First-principles data

r2SCAN predicts that trigonal As4 Cu2 Mn2 Sr3 (P-3m1) has a shear modulus of 43.1 GPa, a Young modulus of 105 GPa, a Poisson's ratio σ of 0.21, a density ρ of 5.32 g cm⁻³, a hydrostatic bulk modulus of 60.1 GPa and a universal elastic anisotropy index of 0.09.
r2SCAN gives tetragonal Cd4 Mg3 Zr1 (P4/mmm) an atomic volume of 20.9 A^3/atom.
r²SCAN with HSE06 band edges predicts that N_S in olivine-type Ca2SiS4 (on the 4c site with fractional coordinates (0.05, 0.25, 0.72)) has a (2+/+) CTL above the VBM of 0.35 eV, a (2+/+) CTL below the CBM of 3.90 eV, a (+/0) CTL above the VBM of 0.41 eV, a (+/0) CTL below the CBM of 3.84 eV, a (0/−) CTL above the VBM of 1.09 eV and a (0/−) CTL below the CBM of 3.17 eV.
r2SCAN gives orthorhombic Co2 Fe1 Ni1 (Cmme) a N(E_F) of 0.54 per eV per atom.
r²SCAN with HSE06 band edges gives V_Sb in monoclinic La3 O3 Sb1 (C2/m) a luminescence band width at room temperature for capture of an electron by the defect with charge +2 of 0.29 eV.
HSE06 predicts that monoclinic Li1 Mn1 Na1 S2 (Cm) has an atomic volume of 19.3 A^3/atom.
r2SCAN predicts that orthorhombic Al1 Ba1 H5 (Pna2_1) has a K_0 of 40 GPa.
r2SCAN gives cubic Co1 In1 Ti2 (F-43m) (remark: doubtful) a ΔH_f of -0.12 eV atom⁻¹.
r2SCAN predicts that tetragonal Cu1 Pd6 Sc1 (P4/mmm) has a Bader volume averaged over Sc sites of 9.7 Å³, a Bader volume averaged over Pd sites of 16.4 Å³ and a Bader volume averaged over Cu sites of 11.5 Å³.
r²SCAN+rVV10 predicts that cubic Mg2Si(111) deposited on monoclinic As2Te3(001) has an ideal work of separation of 0.67 J/m2, a minimum atom–atom distance between film and substrate of 2.38 angstrom and an interface dipole potential step ΔV of -1.44 eV.
r²SCAN+rVV10 gives C13H13AgN2O2S (P-1) an energy separation between the two highest valence bands of 0.61 eV.
SevenNet-l3i5 (machine-learned potential) predicts that monoclinic As2 Sb1 Sr1 (C2/m) has a ΔH_f of -0.52 eV atom⁻¹.
r2SCAN predicts that La2Pt8Sb (Amm2) has an elastic stiffness C44 of 44.6 GPa, an elastic stiffness C55 of 61.2 GPa and an elastic stiffness C66 of 21.8 GPa.
HSE06 gives Al on Si's site next to Ge on Si's site in beta-Si3N4 (P63/m) (remark: Al_Si–Ge_Si(-3) has rearranged away from the named sites; some electrons of Al_Si–Ge_Si(-3) may be the host's own; shallow levels aren't counted) a minimum stable defect charge q of -3 e.
r2SCAN predicts that orthorhombic Hg6 In1 Na1 (Cmmm) has a Bader volume averaged over Na sites of 9.5 Å³, a Bader volume averaged over Hg sites of 28.1 Å³ and a Bader volume averaged over In sites of 23.8 Å³.
HSE06 predicts that TiNbCuAl3 (R3m) has an electronic density of states near the Fermi level (within about 0.4 eV) of 0.429 states/eV per atom and a ΔE_mix vs. R-3m Nb2CuAl3 and R-3m Ti2CuAl3 of 19.20 meV atom⁻¹.
r²SCAN with HSE06 band edges predicts that crystalline Ta on Al2O3 (remark: a learned potential made the glass; doubtful) has a p-type SBH of 4.43 eV.
r²SCAN+rVV10 predicts that monoclinic C12H16N2O4S2 (P2_1) has a d_NN(H–N) of 1.02 angstrom, a d_NN(H–O) of 1.03 angstrom, a d_NN(C–H) of 1.08 angstrom, a d_NN(C–O) of 1.22 angstrom, a d_NN(C–N) of 1.32 angstrom and a nearest-neighbour spacing d(C–C) of 1.39 angstrom.
r²SCAN with HSE06 band edges gives V_O in orthorhombic Ba2 C2 F3 O6 Y1 (Pbcn) (8d site (0.2, 0.12, 0.86)) (remark: further charges may be stable) a (−/2−) CTL above the VBM of 6.76 eV and a (−/2−) CTL below the CBM of 0.60 eV.
MS0 predicts that tetragonal Cl3 K2 Na1 (I4/mmm) has a ΔH_f of -2.04 eV atom⁻¹.
r²SCAN+rVV10 predicts that the (201) surface of Sb2AsSe (Cm) (ending in Sb over Sb and As and, on the other side, ending in Se over As) has an average surface energy of 0.24 J/m2 and a mean direction-averaged surface stress (tensile positive) of -0.1 N/m.
r2SCAN predicts that HfZrZn2 (P4/mmm) has a unit-cell parameter a of 3.298 angstrom and a lattice parameter c of 6.611 angstrom.
r²SCAN with the coupling to phonons predicts that tetragonal Tc4 Ti1 V1 (P4/mmm) (spin-orbit: if heavy) has a γ (r2SCAN, with SOC correction if any) of 13.77 mJ/(mol K²).
r²SCAN+rVV10 gives monoclinic Ce1 I4 K1 (C2/m) a Bader partial charge averaged over K sites of 0.83 e, a Bader partial charge averaged over Ce sites of 1.85 e and a Bader partial charge averaged over I sites of -0.67 e.
HSEsol gives cubic Fe13 Ge3 (Pm-3m) a total magnetic moment per atom of 2.30 Bohr magnetons per atom.
r2SCAN predicts that cubic Ag1 Ca6 Ir1 Sr2 (Fm-3m) has a shear modulus of 12.1 GPa, a Young modulus of 31.0 GPa, a Poisson's ratio σ of 0.28, a density ρ of 3.05 g cm⁻³, a hydrostatic bulk modulus of 23.4 GPa and a universal elastic anisotropy index of 0.64.
r2SCAN predicts that monoclinic In3 Mg4 Rh2 (C2/m) has an imaginary dielectric function ε_2 (interband only) at 3 eV of 15 and an imaginary dielectric function ε_2 (interband only) at 5 eV of 5.7.
HSE06 gives TaW3N4 (Amm2) an electronic density of states near the Fermi level (within about 0.2 eV) of 0.371 states/eV per atom.
r2SCAN gives cubic As1 In4 P3 (P-43m) a hole effective mass in the Fröhlich model of 0.44 m_e and an electron Fröhlich mass of 0.062 m_e.
r2SCAN gives tetragonal In2 O6 Pu1 (P4_2/mnm) a d_NN(Pu–O) of 2.06 angstrom and a d_NN(In–O) of 2.15 angstrom.
PBEsol+DMFT at 600 K with a fixed double counting, paramagnetic predicts that monoclinic Al3 Fe5 Hf1 Mo1 (C2/m) (double counting: fixed, bands: pbesol, kelvin: 600) has an E_g (DMFT, paramagnetic) of 0.0 eV, a m*/m_band (DMFT) of 1.53, a Sommerfeld constant per formula unit calculated within DMFT of 36.2 mJ/(mol K²), a largest screened local moment along one axis from paramagnetic DMFT of 0.43 μ_B and a maximum instantaneous local moment along a single axis (DMFT) of 1.79 μ_B.
HSE06 + spin-orbit coupling gives rhombohedral Sb2 Se2 Te1 (R3m) a m_h* in the heaviest direction of 0.29 m_e, a m_dh* of 0.32 m_e and a 300 K effective density of valence-band states N_V of 4.5e+18 per cm³.